Calculations on CsIO$_{3}$ in R3m with r2SCAN meta-GGA yield an electron Frohlich coupling of 3.08, an electron polaron binding of 93 meV, an electron polaron mass of 1.3 m_e, a hole Frohlich coupling of 3.99, a hole polaron binding of 123 meV and a hole polaron mass of 3.0 m_e.
With r2SCAN+rVV10 and r2SCAN, we obtain for Pb$_{5}$S$_{2}$I$_{6}$ in C2/m an electron Frohlich coupling of 2.59, an electron polaron binding of 39 meV, an electron polaron mass of 1.1 m_e, a hole Frohlich coupling of 3.00, a hole polaron binding of 45 meV and a hole polaron mass of 1.7 m_e.
With r2SCAN meta-GGA, we obtain for PrHo$_{3}$S$_{6}$ in P2$_{1}$/m an electron Frohlich coupling of 1.54, an electron polaron binding of 59 meV, an electron polaron mass of 0.95 m_e, a hole Frohlich coupling of 1.63, a hole polaron binding of 62 meV and a hole polaron mass of 1.0 m_e.
With r2SCAN meta-GGA, we obtain for Lu$_{3}$Y$_{13}$O$_{24}$ in P1 an electron Frohlich coupling of 1.88, an electron polaron binding of 139 meV, an electron polaron mass of 0.77 m_e, a hole Frohlich coupling of 7.46 and a mean longitudinal polar phonon of 72 meV.